First-principles data

Formula	Symmetry	Functional	Remark	Result
orthorhombic Ge3 Ir1 Ni1	No. 62	r2SCAN	-	total magnetic moment per formula unit 0.00 μB
trigonal K2 O8 Rb1 Tb1 V2	No. 164	r2SCAN	4f moments left out	magnetic moment 0.00 μB per formula unit
monoclinic Co6 Lu3 Sc1 Ti2	No. 8	r2SCAN	doubtful; another spin order may be lower	total spin moment 3.06 μB/formula unit
fergusonite YNbO4	No. 15	PBE	-	total magnetic moment 0.00 μB/formula unit
Cd3BeTe4	P-43m	r2SCAN	-	net moment per formula unit 0.00 μB
monoclinic Co3 Nb20 Pt6 Si1	No. 6	r2SCAN	-	total magnetic moment 0.00 μB per formula unit
monoclinic Fe1 Nb4 Ta1	No. 12	r2SCAN	-	total spin moment 0.42 μB/formula unit
triclinic K2 Mo7 S16 V1	No. 1	r2SCAN	-	total magnetic moment per formula unit 0.00 μB
cubic Ba2 Nb1 O6 Sm1	No. 225	r2SCAN	4f moments left out	net magnetic moment 0.00 μB/formula unit
tetragonal Ir2 Sm5 Tl1	No. 140	r2SCAN	4f moments left out	magnetic moment 0.7 μB per formula unit
monoclinic Cu1 F6 Zr1	No. 13	TASK	another spin order may be lower	net moment 1.00 μB/formula unit
tetragonal Cl1 Cs4 I3	No. 123	r2SCAN+rVV10	-	total magnetic moment 0.00 μB/formula unit
orthorhombic Al1 La1 Si1 Zn2	No. 44	r2SCAN+rVV10	-	magnetic moment 0.00 μB per formula unit
SrRh6Bi4	P-6m2	r2SCAN	-	net magnetic moment 0.00 μB per formula unit
orthorhombic Ag1 Na2 Sb1	No. 63	r2SCAN	-	magnetic moment 0.00 μB per formula unit
RbCu2VSe4	Ama2	PBE	-	total moment μ_tot 0.00 μB per formula unit
Li2CaMnF6	R3	PBE	-	total magnetic moment 0.00 μB/formula unit
β-PbF2	-	r2SCAN+rVV10	-	magnetic moment per formula unit 0.00 μB
tetragonal Fe3 Mo1 Pt12	No. 123	r2SCAN	-	magnetic moment 0.78 μB per formula unit
orthorhombic Mg1 Mo1 O4 W1	No. 46	r2SCAN+U	-	magnetic moment 0.00 μB/formula unit
α-BaSn(PO4)2	-	r2SCAN	-	total magnetic moment 0.00 μB per formula unit
triclinic Mg2 O6 Os1 Tl1	No. 1	HSE06	-	magnetic moment 0.00 μB per formula unit
KCoO2	P4/nmm	HISS	not the ground state	total magnetic moment per formula unit 4.0 μB
CdBe4Te5	I-4m2	HSE06+D3	-	magnetic moment per formula unit 0.00 μB
tetragonal Al2 Nb1 Ti1	No. 123	PBEsol	-	net moment 0.00 μB/formula unit
C15 HfZn2	Fd-3m	rev-vdW-DF2	-	magnetic moment per formula unit 0.64 μB
monoclinic Ag1 Ba1 Cu1 S4 V1	No. 5	r2SCAN	another spin order may be lower	magnetic moment 1.01 μB per formula unit
monoclinic Cl2 Fe1 I4 Th1	No. 12	r2SCAN+U	-	total spin moment 0.00 μB per formula unit
TbRu2P2	I4/mmm	PBE	4f moments left out	total spin moment per formula unit 0.00 μB
hexagonal Cd2 Ni3 Sn1	No. 191	r2SCAN	-	net magnetic moment 0.00 μB/formula unit
tetragonal Co2 Mo2 W1	No. 107	mBEEF	another spin order may be lower	net magnetic moment 1.96 μB per formula unit
cubic Au1 Ge1 V6	No. 200	r2SCAN	-	net magnetic moment 0.00 μB/formula unit